Simulation summary

At the DFT-r2SCAN level, BaNiO2 in Cmcm shows a magnetic moment of 0.00 μB/formula unit. According to DFT-r2SCAN, Pd3CrO6 in Cmmm has a net moment of 0.00 μB/formula unit. At the DFT-r2SCAN level, KCrSe2 in R3m shows a total magnetic moment of 3.0 μB/formula unit. According to optB86b-vdW, CdSb2O6 in P-31m has a magnetic moment of 0.00 μB per formula unit.